Simulation summary

- InTiIrO6 [P42nm]: r²SCAN electron effective mass 2.50 m₀
- orthorhombic Li2CuAsO4 [Pmn21]: r²SCAN electron effective mass 0.53 m₀